DFT (r2SCAN) predicts that Ba2NiGa (Cmcm) has a total spin moment per formula unit of 0.07 μB.
hybrid DFT (HSE06) predicts that WRuCo2 (I-4m2) (remark: another spin order may be lower) has a magnetic moment of 3.69 μB per formula unit.
DFT (r2SCAN) gives SmReCo (Cmcm) (remark: 4f moments left out; the magnetic order is undecided) a net magnetic moment of 0.8 μB/formula unit.
r²SCAN+rVV10 gives (NO2)AgF4 (I4/m) a total magnetic moment per formula unit of 0.00 μB.
DFT (LDA) predicts that CuV2S4 (Fd-3m) (remark: in its own antiferromagnetic order) has a magnetic moment of 0.00 μB/formula unit.
r²SCAN+U predicts that KCuO2 (Fd-3m) has a magnetic moment per formula unit of 2.0 μB.
r²SCAN+rVV10 predicts that Ni(BrO4)2·6H2O (P-3) has a total magnetic moment per formula unit of 2.00 μB.
DFT (r2SCAN) predicts that NaAg3Ru2(SO4)6 (C2/m) has a magnetic moment per formula unit of 0.00 μB.
r²SCAN+rVV10 gives Na4CuO4 (I4/m) (remark: the magnetic order is undecided) a total spin moment of 1.00 μB/formula unit.
vdW-DF-cx predicts that TiBe12 (I4/mmm) has a net moment per formula unit of 0.00 μB.
r²SCAN+rVV10 predicts that CdZn3Te4 (I-42m) has a magnetic moment of 0.00 μB/formula unit.
DFT (r2SCAN) gives Ga2AlTe3 (C2/m) a total magnetic moment per formula unit of 0.00 μ_B.
DFT (r2SCAN) predicts that MnIr3Si4 (R3) (remark: another spin order may be lower) has a magnetic moment of 2.13 μB/formula unit.
DFT (r2SCAN) predicts that Ba3Sr (P63/mmc) has a total magnetic moment per formula unit of 0.00 μB.
r²SCAN+D3(BJ)-ATM gives SnVS4 (P-3m1) (remark: another spin order may be lower) a total magnetic moment per formula unit of 1.00 μ_B.
DFT (r2SCAN) predicts that Na8Sr3MgNi4F24 (P1) (remark: the magnetic order is undecided) has a magnetic moment of 0.00 μB per formula unit.
hybrid DFT (HSE06) gives AgZn2AlS4 (I-42m) a net magnetic moment of 0.00 μB/formula unit.
DFT (PBE) gives Ni12HgAl3 (P4/mmm) (remark: another spin order may be lower) a magnetic moment of 3.10 μB/formula unit.
hybrid DFT (HSE06) gives EuAuTeF (P4/nmm) (remark: another spin order may be lower) a magnetic moment of 7.0 μB/formula unit.
DFT (r2SCAN) gives Mn9Cd3CN2 (P-3m1) (remark: another spin order may be lower) a total spin moment per formula unit of 31.85 μB.
r²SCAN+U gives BaCu2O3 (Fddd) a magnetic moment per formula unit of 0.00 μB.
hybrid DFT (HSE06) gives CsTiS2 (R3m) (remark: another spin order may be lower) a total spin moment per formula unit of 1.0 μB.
r²SCAN+U gives NaMnF5 (Immm) a net moment of 0.00 μB/formula unit.
DFT (r2SCAN) gives Rb3TlPb4O6 (R3) a magnetic moment per formula unit of 0.00 μB.